DFT results

TiWMoCo in Imm2, on the lattice of TiNbMoCo | PBEsol+DMFT | Sommerfeld constant: 18.424 mJ/(mol K²)
NiAlNO in P4/nmm, #129 | PBEsol+DMFT | Sommerfeld constant: 5.000 mJ/(mol K²)
Zr6FeSe2 in P-62m, #189 | PBEsol+DMFT | Sommerfeld constant: 20.934 mJ/(mol K²)
Ru4Cu in I4/m, #87, +3.6% shear strain between [100] and [001] | PBEsol+DMFT | Sommerfeld constant: 18.295 mJ/(mol K²)
V2Se3 in P21/m, #11 | PBEsol+DMFT | Sommerfeld constant: 16.170 mJ/(mol K²)
ReFeP, (010) film, about 8 Å thick, with Co for the outermost Fe | PBEsol+DMFT | Sommerfeld constant: 9.603 mJ/(mol K²)
ScTiRu in P-62m, #189 | PBEsol+DMFT | Sommerfeld constant: 9.279 mJ/(mol K²)
VRuCuAu in Pmmm, #47 | PBEsol+DMFT | Sommerfeld constant: 17.868 mJ/(mol K²)
Cu2Al5, slab model of the (101) surface, about 8 Å thick, with Ni for the outermost Cu | PBEsol+DMFT | Sommerfeld constant: 7.035 mJ/(mol K²)
Zr3NbGa2C2 in P3m1, #156 | PBEsol+DMFT | Sommerfeld constant: 7.136 mJ/(mol K²)
Cu2AsTe in P-6m2, #187, on the lattice of Pd2AsTe | PBEsol+DMFT | Sommerfeld constant: 5.112 mJ/(mol K²)
ordered Mo0.75W0.25 in Fm-3m, #225 | PBEsol+DMFT | Sommerfeld constant: 1.676 mJ/(mol K²)
MgZrPdAl in F-43m, #216, on the lattice of MgZrPdZn | PBEsol+DMFT | Sommerfeld constant: 3.936 mJ/(mol K²)
WCo2Pt in I-4m2, #119, (100) surface plane, 3.7 Å film | PBEsol+DMFT | Sommerfeld constant: 102.64 mJ/(mol K²)
La2RhAuC in P4/mmm | PBEsol+DMFT | Sommerfeld constant: 5.310 mJ/(mol K²)
MnNi in P-6m2, #187 | PBEsol+DMFT (remark: not the ground state) | Sommerfeld constant: 20.68 mJ/(mol K²); vs experimental value: MnNi (L1_0, P4/mmm): Sommerfeld coefficient = 0.62 mJ/(mol K²) (low-temperature specific heat)
Sn2VReS8 in Imm2, #44 | PBEsol+DMFT | Sommerfeld constant: 5.04 mJ/(mol K²)
HfZrTi2As2 in I4mm, at 2.5 GPa | PBEsol+DMFT | Sommerfeld constant: 7.962 mJ/(mol K²)
Ru7Pd in Im-3m, #229, on the lattice of Fe7Pd | PBEsol+DMFT | Sommerfeld constant: 42.384 mJ/(mol K²)
NbCrMo2C2N2 in P-3m1, #164, -1.5% uniaxial strain along [11-20] | PBEsol+DMFT | Sommerfeld constant: 7.656 mJ/(mol K²)
Ta3TiMn8Ga4 in Pm-3m, #221, on the lattice of Ta3TiMn8Al4 | PBEsol+DMFT | Sommerfeld constant: 151.60 mJ/(mol K²)
ScTi2Si2 in P4/mbm | PBEsol+DMFT | Sommerfeld constant: 16.335 mJ/(mol K²)
La2VWN4 in Pmmm, #47, 3 + 3 superlattice | PBEsol+DMFT | Sommerfeld constant: 7.584 mJ/(mol K²)
Pd5AuIn4 in P4/mmm, #123 | PBEsol+DMFT | Sommerfeld constant: 8.25 mJ/(mol K²)
Heusler TiCo2Al, +2% uniaxial strain along [110], other dimensions held | PBEsol+DMFT | Sommerfeld constant: 19.584 mJ/(mol K²)
BaIrRhB2 in I-4m2, #119, (100) surface plane, 3.9 Å film | PBEsol+DMFT | Sommerfeld constant: 9.545 mJ/(mol K²)
Ni2CoGe in F-43m, #216 | PBEsol+DMFT | Sommerfeld constant: 9.116 mJ/(mol K²)
Ta3Ru in P4/mmm, #123, -1.5% biaxial strain in the (001) plane | PBEsol+DMFT | Sommerfeld constant: 3.808 mJ/(mol K²)
ZrTiVS6 in Cm, #8 | PBEsol+DMFT | Sommerfeld constant: 30.897 mJ/(mol K²)
LaRuCoB2 in I-4m2, #119 | PBEsol+DMFT | Sommerfeld constant: 3.340 mJ/(mol K²)
ZrNi5As in P4/mmm, #123 | PBEsol+DMFT | Sommerfeld constant: 11.928 mJ/(mol K²)
Mn2CrGeN in I4/mcm, #140 | PBEsol+DMFT | Sommerfeld constant: 57.00 mJ/(mol K²)